| Crystal | Space group | Case | Theory | Result |
|---|---|---|---|---|
| ordered Mg₀.₅Zn₀.₅SnAs₂ | I-4, tetragonal | Zr-for-Sn substitution | the study of a defect (r2SCAN+rVV10, against HSE06's band edges) | defect formation energy at mid-gap under the most favorable growth conditions 1.64 eV; mid-gap defect formation energy minimised over sites and allowed chemical potentials 1.64 eV |
| NaBaSn | Imm2 | interstitial Cu | the study of a defect (r2SCAN, against HSE06's band edges) | defect formation energy at mid-gap under the most favorable growth conditions 0.68 eV; ΔEf of the interstitial (EF at mid-gap, μ of the pure element) 0.68 eV |